r2SCAN run on AlRhF₆ [R3̄, no. 148] finished: lowest optical phonon at the zone centre (negative if imaginary) = 170.7 cm⁻¹, mean electronic relative permittivity = 2.688, long-wavelength refractive index (mean over directions) = 1.639, birefringence (extraordinary less ordinary index) = 0.035
PBEsol run on TiMnSb [P4/nmm, no. 129] finished: lowest optical phonon at the zone centre (negative if imaginary) = 100.9 cm⁻¹
PET-MAD-S 1.6 (machine-learned potential) run on TaNb2Au6 [R-3m], at 8 GPa finished: lowest optical phonon at the zone centre (negative if imaginary) = 48.38 cm⁻¹
N12 run on CdHgSe2 [Cm], +1.5% biaxial strain in the (001) plane finished: lowest optical phonon at the zone centre (negative if imaginary) = 22.94 cm⁻¹
r2SCAN run on Mn3HgS2Te2 [P3m1] (remark: not the ground state) finished: lowest optical phonon at the zone centre (negative if imaginary) = 21.28 cm⁻¹
PBEsol run on Ba₅Sb₂OS [P4/mmm, no. 123] finished: lowest optical phonon at the zone centre (negative if imaginary) = -100.5 cm⁻¹
PBEsol run on Cs₂HgI [Cmcm, no. 63] finished: lowest optical phonon at the zone centre (negative if imaginary) = 10.97 cm⁻¹
r2SCAN run on LuZrTi₄Co₆ [I4/mmm, no. 139] finished: lowest optical phonon at the zone centre (negative if imaginary) = 93.82 cm⁻¹
r2SCAN run on MgZnPbSnS₄ [P2/m, no. 10], +2.4% strain along [010], no Poisson relaxation finished: lowest optical phonon at the zone centre (negative if imaginary) = -62.18 cm⁻¹
r2SCAN run on MoAu₃ [R3̄m, no. 166], constrained to the MoPd₃ lattice finished: lowest optical phonon at the zone centre (negative if imaginary) = 60.17 cm⁻¹
PBEsol run on Zr₃SnO [Pm3̄m, no. 221] finished: lowest optical phonon at the zone centre (negative if imaginary) = 122.2 cm⁻¹
MACE-MPA-0 (machine-learned potential) run on Zr₄ZnSnC₂ [P6̄m2, no. 187] finished: lowest optical phonon at the zone centre (negative if imaginary) = 61.42 cm⁻¹
MACE-MPA-0 (machine-learned potential) run on Pd₅Ge [C2/m, no. 12], constrained to the Ni₅Ge lattice finished: lowest optical phonon at the zone centre (negative if imaginary) = 152.6 cm⁻¹
PBEsol run on WSi [P2₁3, no. 198], constrained to the CrSi lattice finished: lowest optical phonon at the zone centre (negative if imaginary) = 146.7 cm⁻¹
r2SCAN run on CdZn₃S₃Se [P3m1, no. 156] finished: lowest optical phonon at the zone centre (negative if imaginary) = 40.22 cm⁻¹, mean lattice thermal conductivity at 300 K = 10.19 W/(m K), lattice thermal conductivity across the c axis at 300 K = 11.16 W/(m K), lattice thermal conductivity along the c axis at 300 K = 8.261 W/(m K), mean lattice thermal conductivity at 300 K with a single isotope of each element = 10.65 W/(m K)
PBEsol run on CuNi4Al5 [P4/mmm] finished: lowest optical phonon at the zone centre (negative if imaginary) = 96.39 cm⁻¹, resistivity from phonons at 300 K (in the basal plane) = 6.308 μΩ cm, resistivity from phonons at 300 K (along c) = 8.118 μΩ cm, electron-phonon coupling constant λ = 0.263, electrons' mean free path at 300 K = 17.43 nm
r2SCAN run on LaAg2Ga2 [I4/mmm] (remark: doubtful) finished: lowest optical phonon at the zone centre (negative if imaginary) = 52.13 cm⁻¹
PBEsol run on Cu₄Ni₂Sn₃Sb₃ [R32, no. 155], (112̄0) in-plane biaxial strain of +3% finished: lowest optical phonon at the zone centre (negative if imaginary) = 73.83 cm⁻¹
PET-MAD-S 1.6+D3(BJ) (machine-learned potential) run on HfZr2S3Se3 [R3] finished: lowest optical phonon at the zone centre (negative if imaginary) = 61.41 cm⁻¹
PBEsol run on PtAuSn4 [P4/mmm] finished: lowest optical phonon at the zone centre (negative if imaginary) = 48.21 cm⁻¹
PBEsol run on Nb2W2MoC5 [P3m1] finished: lowest optical phonon at the zone centre (negative if imaginary) = 95.56 cm⁻¹, resistivity from phonons at 300 K (in the basal plane) = 24.82 μΩ cm, resistivity from phonons at 300 K (along c) = 99.22 μΩ cm, electron-phonon coupling constant λ = 0.562, electrons' mean free path at 300 K = 4.665 nm
PET-OMAD-S (machine-learned potential) run on MgSc2Au [Fm-3m] finished: lowest optical phonon at the zone centre (negative if imaginary) = 77.20 cm⁻¹
PBEsol run on K₃ScCl₆ [R3̄, no. 148], under uniaxial strain of +1.6% in the [0001] direction finished: lowest optical phonon at the zone centre (negative if imaginary) = 56.22 cm⁻¹
PET-OMat-S (machine-learned potential) run on Zn₃Se₂Te [P3m1, no. 156] finished: lowest optical phonon at the zone centre (negative if imaginary) = 39.45 cm⁻¹